Calculated properties

At the HSE06 level, Mg on Y's site in Y3O4Br (Cmcm) (site 4c at 0 0.38 0.25) (remark: further charges may be stable) shows a (0/-) charge transition level above the VBM of 1.18 eV and a (0/-) charge transition level below the CBM of 4.59 eV.
At the r2SCAN+rVV10 with HSE06 band edges level, interstitial S in wurtzite CdS (P63mc) shows a (2+/+) charge transition level above the VBM of 0.20 eV, a (2+/+) charge transition level below the CBM of 2.03 eV, a (+/0) charge transition level above the VBM of 0.66 eV and a (+/0) charge transition level below the CBM of 1.57 eV.
At the HSE06 level, Al on Hf's site next to Y on Hf's site in monoclinic HfO2 (P21/c) (remark: the host may rearrange around Al_Hf–Y_Hf(0)) shows a (0/2-) charge transition level above the VBM of 1.47 eV and a (0/2-) charge transition level below the CBM of 4.22 eV.
According to r2SCAN+rVV10 with HSE06 band edges, the tellurium vacancy in Bi6SiTe10 (#166) (on the 6c site with fractional coordinates (0, 0, 0.18)) (remark: further charges may be stable; By its imaginary polar vibration the perfect crystal would distort at 0 K, and these numbers are for the undistorted form) has a (2+/+) charge transition level above the VBM of 0.19 eV, a (2+/+) charge transition level below the CBM of 0.72 eV, a (+/0) charge transition level above the VBM of 0.21 eV, a (+/0) charge transition level below the CBM of 0.70 eV, a (0/2-) charge transition level above the VBM of 0.75 eV and a (0/2-) charge transition level below the CBM of 0.16 eV.
At the HSE06 level, Ti on Zr's site in Zr3TiO8 (I-42m) (site 4d at 0 0.5 0.25) shows a (3+/2+) charge transition level above the VBM of 0.82 eV, a (3+/2+) charge transition level below the CBM of 4.31 eV, a (2+/0) charge transition level above the VBM of 1.03 eV, a (2+/0) charge transition level below the CBM of 4.10 eV, a (0/-) charge transition level above the VBM of 3.98 eV and a (0/-) charge transition level below the CBM of 1.15 eV.
At the HSE06 level, nitrogen substituting for oxygen adjacent to the oxygen vacancy in theta-alumina (#12) (remark: a lower state of N_O–v_O(+2) may be missing) shows a (3+/2+) charge transition level above the VBM of 0.26 eV, a (3+/2+) charge transition level below the CBM of 6.31 eV, a (2+/+) charge transition level above the VBM of 1.22 eV and a (2+/+) charge transition level below the CBM of 5.35 eV.
At the r2SCAN with HSE06 band edges level, Zr vacancy in Cu4Zr7S16 (R3m) (site 3a at 0 0 0.81) (remark: further charges may be stable) shows a (2+/0) charge transition level above the VBM of 0.23 eV, a (2+/0) charge transition level below the CBM of 0.86 eV, a (0/2-) charge transition level above the VBM of 0.60 eV, a (0/2-) charge transition level below the CBM of 0.49 eV, a (2-/4-) charge transition level above the VBM of 0.88 eV and a (2-/4-) charge transition level below the CBM of 0.21 eV.
At the HSE06 level, boron substituting for carbon in Al6C3N2 (#166) (3a site at (0, 0, 0)) shows a (0/-) charge transition level above the VBM of 0.16 eV and a (0/-) charge transition level below the CBM of 0.25 eV.
At the r2SCAN with HSE06 band edges level, Ti vacancy in Ti2Pt2SnSi (Pm) (site 1b at 0.63 0.5 0.88) shows a (2+/+) charge transition level above the VBM of 0.27 eV, a (2+/+) charge transition level below the CBM of 1.16 eV, a (+/0) charge transition level above the VBM of 0.37 eV, a (+/0) charge transition level below the CBM of 1.06 eV, a (0/-) charge transition level above the VBM of 0.46 eV and a (0/-) charge transition level below the CBM of 0.97 eV.
According to r2SCAN with HSE06 band edges, Be on B's site in dolomite-type BaTi(BO3)2 (R-3) (remark: further charges may be stable; The perfect crystal gains by a distortion that a defect or a carrier set off in another calculation, so it is probably unstable at 0 K, and these numbers are for the undistorted form) has a (0/-) charge transition level above the VBM of 1.04 eV and a (0/-) charge transition level below the CBM of 3.20 eV.
At the DD-RSH-CAM level, a silver-on-magnesium antisite defect in MgAgAsO4 (#82) (remark: further charges may be stable) shows a (0/-) charge transition level above the VBM of 3.13 eV and a (0/-) charge transition level below the CBM of 3.04 eV.
At the HSE06 level, the oxygen vacancy in scandium indium oxide (Sc2In4O9) (#165) (on the 12g position, fractional coordinates 0.04, 0.36, 0.92) (remark: further charges may be stable) shows a (2+/+) charge transition level above the VBM of 2.75 eV, a (2+/+) charge transition level below the CBM of 1.26 eV, a (+/0) charge transition level above the VBM of 2.81 eV and a (+/0) charge transition level below the CBM of 1.20 eV.